r²SCAN+rVV10 gives AsSe5 in Cm a unit cell volume (12 atoms) of 294.4 Å³.